First-principles data

r2SCAN+SOC run on BaInAlGe2 (barium indium aluminum germanide) (space group P3m1) finished: cell volume = 133.9 Å³, number of atoms in the cell = 5, volume per atom = 26.77 Å³
r2SCAN meta-GGA run on Nb-Pt-Al compound Nb12PtAl3 (space group Pmmm) finished: unit cell volume (Z = 1) = 277.9 Å³, volume per atom = 17.37 Å³